Calculated properties

Formula; Symmetry; Case; Theory; Remark; Result; experiment
SiGe; Fmmm; pressurized to 1 GPa; HSE06; -; calculated minimum direct band gap 0.746 eV; -
Bi2Pb2S5; P-3m1; two-dimensional structure, number of layers: 1; HSE06; -; calculated minimum direct band gap 1.421 eV; -
zinc blende beryllium telluride; -; applied [110]–[001] shear of +6.75%; HSE06; -; "calculated minimum direct band gap 3.647 eV; strain energy 16.98 meV atom⁻¹; shearing stress 3.607 GPa"; unstrained BeTe (F-43m): smallest direct gap = 4.1 eV (298 K)
Y2GeCl2; R-3m; two-dimensional structure, 2 ML; HSE12s; -; calculated minimum direct band gap 1.004 eV; -
C3Si; Pmma; +4.5% biaxial strain in (001), no Poisson relaxation; PBEsol; -; calculated minimum direct band gap 0.572 eV; -
BiGa2Ir4Nb4Sb; I-4; -; HSE06; -; calculated minimum direct band gap 1.038 eV; -
CsHO; Cmc21; in the unit cell of FrHO; HSE06; -; calculated minimum direct band gap 5.119 eV; -
cadmium sulphide; Pmmn; -; HSE06; -; calculated minimum direct band gap 2.215 eV; CdS (hexagonal, P63mc): band gap = 2.42 eV
CFC-13; Cmc21; pressurized to 4 GPa; HSE06+D3; -; calculated minimum direct band gap 8.807 eV; -
TlLaTe2; R-3m; -; GW (G₀W₀@PBE); -; calculated minimum direct band gap 2.292 eV; -
RbCsHOBr; Cm; -; PBEsol; doubtful: the cells may differ in a second way, such as a distortion that only some of them made, so their differences needn't come from the stated change; calculated minimum direct band gap 3.116 eV; -
K2AlTlI6; R3; -; HSE06; -; calculated minimum direct band gap 2.931 eV; -